Simulation summary

[r2SCAN] Be(OH)F [Pmn21]: formation energy from the elements = -2.4 eV atom⁻¹
[PBEsol] KBa2Si2Cl [Cmmm]: formation energy from the elements = -1.0 eV atom⁻¹
[r2SCAN] hexagonal K-Ni-In-Ga compound KNi2In6Ga3 [P6/mmm]: formation energy from the elements = -0.2 eV atom⁻¹
[r2SCAN+U] tetragonal copper cobalt oxide (Cu2Co9O11) [I-4m2]: formation energy from the elements = -1.1 eV atom⁻¹
[r2SCAN+U] rhombohedral iron molybdenum fluoride (FeMoF6) [R-3]: formation energy from the elements = -2.7 eV atom⁻¹
[optB86b-vdW] cubic GeTe [Fm-3m]: formation energy from the elements = -0.1 eV atom⁻¹ [experiment: GeTe (R3m): formation enthalpy -7.8 kcal/mol, or -0.169 eV/atom (298 K)]
[PBE] MgSn2F6 [Pnnm]: formation energy from the elements = -2.7 eV atom⁻¹
[r2SCAN] rhombohedral thallium yttrium sulfide (TlYS2) [R-3m]: formation energy from the elements = -1.7 eV atom⁻¹
[r2SCAN] orthorhombic Ti-Re-Os compound TiRe2Os [Cmcm]: formation energy from the elements = -0.1 eV atom⁻¹
[r2SCAN+rVV10] tetragonal Zr2P3S [P4mm]: formation energy from the elements = -1.3 eV atom⁻¹
[r2SCAN+rVV10] trigonal lithium magnesium sulfide (Li2MgS2) [P-3m1]: formation energy from the elements = -1.6 eV atom⁻¹
[PET-OMat-S (machine-learned potential)] NbWRhAl [P4mm]: formation energy from the elements = -0.2 eV atom⁻¹
[r2SCAN] tetragonal SrIr2GeSi [I4mm]: formation energy from the elements = -0.8 eV atom⁻¹
[r2SCAN+rVV10] ThPI [P4/nmm]: formation energy from the elements = -1.4 eV atom⁻¹
[PBE] tetragonal Sc-Mg-Ni compound Sc2MgNi2 [P4/mbm]: formation energy from the elements = -0.4 eV atom⁻¹
[r2SCAN+D3] monoclinic ordered BiI0.5Cl0.5 [C2/m]: formation energy from the elements = -0.5 eV atom⁻¹
[r2SCAN] Pb5Ti6O15(SeO3)2 [R-3m]: formation energy from the elements = -2.2 eV atom⁻¹
[r2SCAN+rVV10] trigonal GaTeI [P3m1]: formation energy from the elements = -0.5 eV atom⁻¹
[r2SCAN] orthorhombic ordered W0.5Mo0.5N [Imm2]: formation energy from the elements = -0.3 eV atom⁻¹
[r2SCAN] Si7O2N7H3 [P1]: formation energy from the elements = -1.3 eV atom⁻¹
[r2SCAN] tetragonal Hf-Co-Ni compound Hf4CoNi [I422]: formation energy from the elements = -0.3 eV atom⁻¹
[PBEsol] cubic radium actinium bismuth oxide (Ra2AcBiO6) [Fm-3m]: formation energy from the elements = -2.3 eV atom⁻¹
[r2SCAN] tetragonal magnesium aluminum germanide (MgAl3Ge) [P4/nmm]: formation energy from the elements = -0.1 eV atom⁻¹
[PBE] tetragonal cerium fluorosulfide [P4/nmm]: formation energy from the elements = -2.9 eV atom⁻¹